EAM (force field) gives Cu2Ni3Co3 [#25] a cell volume V (8 atoms) of 89.61 Å³. PET-MAD-S 1.6 (machine-learned potential) predicts that Ga3NAsSb [P3m1] has a unit cell volume (Z = 2) of 247.1 Å³. BEEF-vdW gives PrPt2 [Fd-3m] a volume of the unit cell (Z = 8) of 489.8 Å³. HSE06 predicts that Al3Ga2Sb5 [#119] has a cell volume (20 atoms) of 583.8 Å³ and a volume per atom of 29.19 Å³. PET-OMat-S (machine-learned potential) gives Sn4Co3Au [#10] a volume of the conventional unit cell (Z = 1) of 148.9 Å³. r²SCAN+U predicts that Cs2LiMoF5 [P4/mmm] has a volume of the conventional unit cell of 168.1 Å³ and a number of atoms in the cell of 9. r²SCAN gives BiMgBaH [#129] a volume of the conventional unit cell (8 atoms) of 213.7 Å³. PBE predicts that GaInAs2 [#166] has a unit cell volume (hexagonal axes) of 259.9 Å³ and a number of formula units Z of 3.